Calculated properties

When Zr6RhBi (space group #200) is calculated with r2SCAN, the E_hull is 102 meV/atom, the cohesive energy per atom is 5.54 eV/atom, the density of states at the Fermi level is 1.09 per eV per atom, the unrenormalized Sommerfeld coefficient γ0 is 20.64 mJ/(mol K²), the ρ is 8.32 g/cm³ and the SOC-corrected formation energy is -0.288 eV/atom.
We ran r2SCAN on ZrNiPtZn (space group #119) and found that its E_hull is 71 meV/atom, its cohesive energy per atom is 5.04 eV/atom, its density of states at the Fermi level is 0.35 per eV per atom, its unrenormalized Sommerfeld coefficient γ0 is 3.32 mJ/(mol K²), its ρ is 11.24 g/cm³ and its SOC-corrected formation energy is -0.658 eV/atom.
We ran PBEsol+DMFT on HfZrNi2Si4 (space group #99) and found that its electronic heat capacity coefficient is 10.696 mJ/(mol K²).
We ran r2SCAN on MgSnTeO6 (space group #150) and found that its vib. entropy (50 K) is 6.3 J/(mol K), its vib. entropy (100 K) is 28.8 J/(mol K), its vib. entropy (200 K) is 88.2 J/(mol K), its vib. entropy (298 K) is 144.9 J/(mol K), its vib. entropy (600 K) is 274.5 J/(mol K) and its vib. entropy (1000 K) is 382.5 J/(mol K).
We ran r2SCAN+DMFT at 600 K with a fixed double counting on VCo3Be2 (space group #63) (double counting: fixed, bands: r2scan, kelvin: 600) and found that its magnetic-ion contribution to the states at the poorer edge of the DMFT gap (0 if there is no gap or a wide band sets it) is 0.00 % and its electronic heat capacity coefficient by DMFT is 3.0 mJ/(mol K²).
We ran r2SCAN, harmonic, at constant volume on TaNiGa (space group #63) and found that its CV(298 K) from r2SCAN harmonic phonons is 69.9 J/(mol K).
We ran PBEsol+DMFT on Y7Ni2Se2 (space group #44) and found that its electronic heat capacity coefficient is 20.06 mJ/(mol K²).
When Ta50Si20N30 glass is calculated with r2SCAN (remark: a learned potential made the glass), the vibrational contribution to the entropy at 300 K is 3.08 k_B per atom and the zero-point energy (ZPE) is 53.9 meV/atom.
When Ti2AuN (space group #166) is calculated with r2SCAN, the E_hull is 42 meV/atom, the cohesive energy per atom is 5.61 eV/atom, the density of states at the Fermi level is 0.26 per eV per atom, the unrenormalized Sommerfeld coefficient γ0 is 2.48 mJ/(mol K²), the ρ is 9.51 g/cm³ and the SOC-corrected formation energy is -1.232 eV/atom.
We ran r2SCAN+U on FeGeMoO6 (space group #102) and found that its vib. entropy (50 K) is 4.5 J/(mol K), its vib. entropy (100 K) is 24.3 J/(mol K), its vib. entropy (200 K) is 83.7 J/(mol K), its vib. entropy (298 K) is 141.3 J/(mol K), its vib. entropy (600 K) is 271.8 J/(mol K) and its vib. entropy (1000 K) is 380.7 J/(mol K).
When ThPt3 (space group #221) is calculated with r2SCAN, harmonic, at constant volume, the CV(298 K) from r2SCAN harmonic phonons is 97.6 J/(mol K).
We ran r2SCAN on BaCaAl4O8 (space group Imm2) and found that its vib. entropy (50 K) is 15 J/(mol K), its vib. entropy (100 K) is 59 J/(mol K), its vib. entropy (200 K) is 155 J/(mol K), its vib. entropy (298 K) is 241 J/(mol K), its vib. entropy (600 K) is 438 J/(mol K) and its vib. entropy (1000 K) is 603 J/(mol K).